Simulation summary

compound	space group	method	calculated smallest direct gap [eV]	calculated fundamental gap including spin–orbit effects [eV]	calculated lowest direct bandgap including spin-orbit interaction [eV]
SrSnI4	C2/m	HSE06	2.97	2.68	2.80